Computed values

r2SCAN run on amorphous Ti₅₈Ca₂₄W₆Si₁₂ alloy (remark: a learned potential made the glass; the alloy has partly unmixed) finished: DC electrical resistivity at 300 K in the Kubo–Greenwood formalism = 245 μΩ cm